Simulation summary

When orthorhombic Mg5BaSi3 (space group Cmcm) (temp. 600 K) is calculated with DFT (r2SCAN), the κL is 1.1 W m-1 K-1, the phonon thermal conductivity of the isotopically pure crystal is 1.1 W m-1 K-1, the lattice thermal conductivity κL for 100 nm grains is 1.0 W m-1 K-1, the lattice thermal diffusivity is 0.62 mm²/s, the CV per unit volume is 1.75 MJ/(m³ K) and the heat-capacity-weighted relative anharmonic linewidth (% of phonon frequency) is 7.3.
We ran DFT (r2SCAN) on a (11-1) slab of monoclinic PdZnF5 (space group C2/c) (top layer Zn, then 2 F) and found that its shift of the outer Zn atoms toward the vacuum, relative to the slab midplane is -0.80 angstrom.
When a H interstitial (H_i) in D03 WTa3 is calculated with DFT (r2SCAN), the binding energy of an extra hydrogen atom to the host lattice is 0.28 eV, the effective volume of one added hydrogen atom is 2.6 Å3 and the net spin moment change of the simulation cell after inserting one hydrogen atom is 0.00 μB.
We ran DFT (r2SCAN) on Al5Si (space group Cmmm) and found that its reflectance (λ = 450 nm) is 90 %, its reflectance (λ = 550 nm) is 88 %, its reflectance (λ = 633 nm) is 85 % and its reflectance (λ = 650 nm) is 83 %.
When rhombohedral Ru4Mn (space group R-3m) is calculated with DFT (r2SCAN), the largest local moment is 3.43 μB, the spontaneous magnetization is 0.00 T, the magnitude of the spin polarization at the Fermi level is 0.00 % and the E(lowest non-FM order) − E(FM) is -231 meV per magnetic atom.
We ran r2SCAN+U on monoclinic Co2F5 (space group Cc) and found that its avg. Bader charge (Co) is 1.78 e and its avg. Bader charge (F) is -0.71 e.
We ran DFT (r2SCAN) on monoclinic RhLi2Na2O4 (space group C2/m) and found that its distance to the convex hull is 23 meV atom⁻¹, its atomization energy per atom is 4.03 eV atom⁻¹ and its mass per unit volume is 3.80 g/cc.
When scheelite-type PbWO4 (space group I41/a) is calculated with DFT (PBE), the C33 is 85.4 GPa, the C44 is 21.8 GPa and the C66 is 33.1 GPa.
When Sn2AlNbO6 (space group Pmm2) (on the lattice of Pb2AlNbO6) is calculated with SCAN+rVV10, the computed lowest direct band-gap energy E_dir is 1.644 eV.
When the (102) surface of Bi2Sn2O7 (space group P41212) is calculated with DFT (r2SCAN) (remark: may be polar), the surface formation energy is 1.11 J m-2.
We ran HSE06 + SOC on orthorhombic PbSe (space group Cmcm) and found that its intrinsic thermopower at 600 K is 88 μV/K and its intrinsic thermopower at 900 K is 27 μV/K.
We ran DFT (r2SCAN) on BeCd3S4 (space group I-42m) and found that its ΔEf is -0.87 eV atom⁻¹.
When orthorhombic AuCaRbS2 (space group Cmme) is calculated with MACE-MPA-0 (machine-learned potential), the ΔEf is -1.23 eV atom⁻¹.
When tetragonal GaZn4Au5 (space group P4/mmm) is calculated with DFT (r2SCAN), the plasma frequency is 8.03 eV, the vF,rms is 12.9 ×10⁵ m/s, the ρ·λ is 10.3 ×10⁻¹⁶ Ω m², the lowest Drude plasma frequency is 7.79 eV, the ωp,max is 8.15 eV and the ρλ product along the best axis is 9.99 ×10⁻¹⁶ Ω m².
We ran DFT (r2SCAN) on a (102) slab of tetragonal Be3ZnTe4 (space group I-42m) and found that its surface formation energy is 0.40 J m-2.
When monoclinic C6H8N2 (space group P21/c) is calculated with r2SCAN+rVV10, the stiffness matrix element C44 is 7.8 GPa, the stiffness matrix element C55 is 5.8 GPa, the stiffness matrix element C66 is 11.8 GPa, the stiffness matrix element C15 is -0.1 GPa, the stiffness matrix element C25 is -0.3 GPa and the stiffness matrix element C35 is -2.0 GPa.
When RhSbTe (space group P213) is calculated with hybrid DFT (HSE06), the computed Eg (direct) is 0.99 eV, the computed band gap with SOC is 0.73 eV and the computed minimum direct band gap with spin-orbit coupling is 0.97 eV.
When orthorhombic NbW2TiO8 (space group Imm2) is calculated with PBEsol+DMFT, the maximum dynamically screened moment of a d shell in the paramagnetic state is 0.099 μB, the largest instantaneous d-shell moment m_inst is 1.421 μB and the QP mass enhancement is 1.038.
When Na3MnSc2S6 (space group C2/m) is calculated with hybrid DFT (HSE06), the computed Eg (direct) is 0.78 eV.
When F substituting for O (F_O) in tetragonal NbDyO4 (space group I41/a) (defect formation energy minimized over growth conditions) is calculated with r2SCAN with HSE06 band edges, the midgap formation energy is -0.32 eV.
When orthorhombic Mn2Mg3O8 (space group Cmce) is calculated with hybrid DFT (HSE06), the magnitude of the largest Mn magnetic moment within atomic spheres is 1.54 μB.
When tetragonal Al3Ru2Ni (space group P4/mmm) is calculated with DFT (r2SCAN), the spectral extent of optical hyperbolicity is 0.00 eV and the average interband contribution to Im(ε) in the 800–2500 nm range is 28.
When Ge substituting for Bi in K2AuBi (space group Cmcm) (1 in 8) is calculated with DFT (r2SCAN), the cell spin magnetic moment is 1 μB and the maximum atom-resolved spin moment is 0.217 μB.
When cubic MnZn3Se4 (space group P-43m) is calculated with r2SCAN+rVV10, the atomic volume is 23.1 Å^3/atom.